ordered GaP0.25As0.25Sb0.5 (Cm) by PBEsol → theoretical bandgap 0.00 eV